Compound & Space group & Case & Method & Remark & Result \\
\hline
F6InY & Fm-3m, cubic & Mg_In & r²SCAN with HSE06 band edges & further charges may be stable & emission bandwidth at 300 K for electron capture by a center of charge 0 0.87 eV \\
IrMgZn2 & I4/mmm, tetragonal & (100) surface plane, 3.8 Å thin film & DFT-LDA & doubtful: it includes the strain energy of another functional's geometry & γ_surf 1.69 J/m² \\
Al2BRu2Sr & P4/mmm, tetragonal & - & r2SCAN meta-GGA & - & abs. cross section per particle volume (small sphere in water, 400–700 nm) 16 μm²/μm³; abs. cross section per particle volume (small sphere in water, 700–1350 nm) 11 μm²/μm³ \\
RbPaS3 & Pm-3m & W on Pa's site, in the growth that favours it most & r²SCAN+rVV10 with HSE06 band edges & - & defect formation energy with EF halfway between the VBM and CBM 2.56 eV \\
GaH2Nb10Sn7V14 & Cmmm, orthorhombic & (111) surface plane & DFT (PBEsol) & - & γ_surf 2.07 J/m² \\
Au3La2Si & Fmmm, orthorhombic & - & r2SCAN meta-GGA & - & real dielectric function ε1(633 nm) -4.7; imaginary permittivity ε″ at 633 nm 14 \\
ScC (scandium monocarbide) & Pnma, orthorhombic & (010) surface plane & r2SCAN meta-GGA & - & workfunction 3.71 eV \\
AcO6RhTe & P312, trigonal & - & r2SCAN meta-GGA & - & ΔE_hull 0.0 meV per atom; cohesive energy of the solid 5.07 eV/atom; D_calc 7.11 g/cm³; formation energy per atom including spin-orbit coupling -1.919 eV/atom \\
crystalline Pd on amorphous Al2O3 with 7 O/nm² between them & - & - & r²SCAN with HSE06 band edges & a learned potential made the glass; doubtful & ΦBp 1.834 eV \\
Ag4P2S7 & C2/c, monoclinic & holes & HSE06+SOC & - & peak thermoelectric power factor per relaxation time at 300 K 7.5 ×10¹⁰ W/(m K² s); peak thermoelectric power factor per relaxation time at 600 K 13 ×10¹⁰ W/(m K² s); peak thermoelectric power factor per relaxation time at 900 K 16 ×10¹⁰ W/(m K² s) \\
La3Mn2N3Si2 & I4/mmm, tetragonal & - & r2SCAN meta-GGA & - & E_f -1.13 eV/atom \\
CsF3Rb2 & Immm, orthorhombic & - & r2SCAN meta-GGA & - & E_f -2.86 eV/atom \\
MgGeP2 (magnesium germanium diphosphide) & I-42d, tetragonal & (100) plane strained biaxially by +2%, remaining dimensions unchanged & HSE06 hybrid DFT & - & lowest optical phonon frequency at Γ (imaginary shown as negative) 119.7 cm-1 \\
CoIrPd & Pmmn, orthorhombic & - & r²SCAN+SOC & - & orbital moment per Ir atom (M ∥ a) 0.048 μB; Co orbital magnetic moment (spin quantization axis along b) 0.094 μB; Ir orbital magnetic moment (spin quantization axis along b) 0.020 μB \\
FeNbO6Ti & P42nm, tetragonal & - & r²SCAN+U & - & mean atomic spin moment of iron including its induced spin density 5 μB \\
CaCl6Li2Sr & R3, rhombohedral & - & r²SCAN+rVV10 & - & in-plane (ab) electron effective mass 0.47 m0; electron m* (∥ c) 0.49 m0 \\
Ga3AlAs3Sb & R3m & -2.4% biaxial strain in the (0001) plane & DFT (PBEsol) & - & mean atomic volume 23.3 Å³ per atom \\
ZrRhIrCu & Pmmm & - & r2SCAN meta-GGA & - & ⟨ε2^inter⟩ (800–2500 nm) 24 \\
Mg3Pd4Al2 & P-3m1 & (0001) surface, 8.4 Å film & rev-vdW-DF2 & - & average DOS within approximately ±0.2 eV of the Fermi level 0.339 states/eV per atom \\
Ru in Au at 750 K & - & - & r2SCAN meta-GGA & - & intergranular segregation free energy -0.132 eV; minimum segregation energy 0.009 eV; solute relaxation volume -2.459 Å^3 \\
Al2CoCuNi & P3m1, trigonal & - & r2SCAN meta-GGA & - & lowest optical phonon frequency at Γ (imaginary shown as negative) 143.7 cm-1 \\
CoO2Sr & Pmn21, orthorhombic & - & r2SCAN meta-GGA & - & E_f -2.02 eV/atom \\
C22H16F6N4O8S2U & P-1 & - & r²SCAN+rVV10 & - & conduction-band density-of-states effective mass 25 m0; NC (300 K) 3.2e+21 per cm³; gap to the next-higher conduction band 0.05 eV; effective mass of a hole (m*h) 3.8 m0; effective hole mass for density of states calculations 5.2 m0; valence-band effective DOS at 300 K 3e+20 per cm³ \\
Al3La2Pd4Si & P-4m2, tetragonal & under biaxial strain of +0.8% in the (100) plane & PET-MAD-S 1.6 (machine-learned potential) & - & mean atomic volume 19.4 Å³ per atom \\
TiAlSe & P4/nmm & on the lattice of ZrAlSe & optPBE-vdW & - & average DOS within approximately ±0.2 eV of the Fermi level 0.761 states/eV per atom \\
BaCu2GaGe & P4/nmm & - & r2SCAN meta-GGA & - & unscreened Drude plasma energy 4.50 eV; lowest of the three principal unscreened plasma energies 3.34 eV; lowest plasmon energy 12.22 eV; plasmonic figure of merit −ε′/ε″ at 633 nm 0.70; solar absorptance αs (opaque) 38 %; luminous transmittance of a 10 nm thick film 43 % \\
Ca2P2S6 & P21/c, monoclinic & - & r2SCAN meta-GGA & - & nearest-neighbour P–S distance 2.02 Å; nearest-neighbour Ca–S distance 2.88 Å \\
NbPtSi on AlN(0001) & - & - & r2SCAN meta-GGA & - & interface energy 2.49 J/m² \\
C7H14Cl2N6OS2 & P-1, triclinic & - & r²SCAN+rVV10 & - & nearest-neighbour H–O distance 0.98 Å; nearest-neighbour H–N distance 1.01 Å; nearest-neighbour C–H distance 1.08 Å; nearest-neighbour C–N distance 1.31 Å; nearest-neighbour C–S distance 1.76 Å; nearest-neighbour H–Cl distance 2.08 Å \\
ordered CuI0.5Br0.5 & I-42d, tetragonal & - & r²SCAN+rVV10 shifted to the HSE06 gap & - & calculated absorption onset relative to the band gap 0.02 eV; photon energy at which the direct absorption coefficient reaches 10 μm⁻¹ 4.06 eV; absorption coefficient at 589 nm from direct transitions 0.00 per μm; photovoltaic efficiency limit of a 0.5 μm film from direct optical transitions 12.4 % \\
AgF4LiMg & Imma, orthorhombic & - & r²SCAN shifted to the HSE06 gap & - & long-wavelength refractive index 1.49; clamped-ion dielectric permittivity ε(∞) 2.21; real part of the complex refractive index at 589 nm 1.50; optical anisotropy Δn in the long-wavelength limit 0.021; birefringence at a wavelength of 589 nm 0.023; Abbe number Vd 59 \\
Lu2Si2O7 & P43212 & - & r2SCAN meta-GGA & - & lutetium phonon band centre 140 cm-1; silicon phonon band centre 587 cm-1; oxygen phonon band centre 500 cm-1 \\